Simulation summary

Q: What does HSE06 give for La2Cu2O2SeS (space group P4mm, No. 99)?
A: The cell volume (8 atoms) is 141.0 Å³.